Simulation summary

r2SCANh gives Ag8 Al8 Cd15 S32 Sr1 (I-4, no. 82) a unit cell volume (Z = 2) of 3008 Å³.

r2SCAN meta-GGA predicts that TiAlN2 (R-3m) has a unit cell volume (hexagonal axes) of 107.2 Å³ and a number of formula units Z of 3.

DFT (PBE) gives orthorhombic PtSi (Pnma, no. 62) a unit cell volume (Z = 4) of 122.9 Å³.

r2SCAN0 predicts that Sr8HfZr7O24 (P-1) has a unit cell volume of 546.4 Å³ and a number of formula units Z of 1.

r2SCAN meta-GGA gives YSc2Mg2 intermetallic (I4/mmm, no. 139) a unit cell volume of 255.0 Å³ and a number of formula units Z of 2.

HSE06 hybrid DFT gives barium cobalt oxide (BaCo2O4) (Cmc2_1, no. 36) a unit cell volume of 849.5 Å³ and a number of atoms in the cell of 56.

DFT (PBEsol) gives Mn1 Si1 Te4 Tl2 (I-42m, no. 121) a unit cell volume of 468.5 Å³ and a number of formula units Z of 2.

r2SCAN+D3(BJ)+SOC predicts that TiIrGe (P63/mmc) has a unit cell volume of 87.61 Å³ and a number of formula units Z of 2.